Computed values

| Compound | Functional | Eg^dir (evGW₀) [eV] |
|---|---|---|
| cubic double perovskite strontium aluminum niobate | evGW0 from r²SCAN | 5.41 |